Calculated properties

Hg2CdZnBr8 (space group R3m) / HSE06 hybrid DFT / computed minimum direct energy gap 2.95 eV
La<sub>8</sub>Cu<sub>2</sub>Al (space group C2/m, monoclinic) / r2SCAN meta-GGA / unscreened plasma energy of the conduction electrons 2.64 eV / minimum unscreened plasma energy over polarizations 2.35 eV / energy of the lowest plasmon mode 10.83 eV / −ε<sub>1</sub>/ε<sub>2</sub> at 633 nm 0.49 / solar absorptance of an opaque sample 33 % / visible light transmittance of a 10 nm film 21 %
SiGe(110) with a Zn overlayer / r²SCAN with HSE06 band edges / barrier height Φ<sub>Bn</sub> 0.70 eV / barrier height Φ<sub>Bp</sub> 0.33 eV
Pm-3m KHgF3(100) on P63mc MgTe(10-10) / r²SCAN+rVV10 / ideal work of separation 1.94 J/m2 / shortest nearest-neighbour distance across the interface 1.88 Å / interface dipole (ID) -1.07 eV
Ba2TiGe2O8 (space group P4bm) / r2SCAN meta-GGA / powder d<sub>eff</sub> 3.09 pm/V / maximum second-order NLO coefficient d for co-polarized fundamental and SH waves 3.54 pm/V / Miller coefficient 0.261 pm/V
NbCoSn (space group F-43m) / phonons at Γ and the response to a field (r²SCAN) / static permittivity entered in the AMSET transport calculation 34.2 / effective energy of the polar optical phonons 39 meV
Y4AuZn (space group P4/mmm) / HSE06 hybrid DFT / wavenumber of the lowest-lying optical phonon at the Brillouin zone centre (negative if imaginary) 48.52 1/cm
MgCd<sub>2</sub>S<sub>2</sub>Te (space group P3m1, trigonal), +1.5% (0001) biaxial strain / HSE06 hybrid DFT / computed band gap 1.10 eV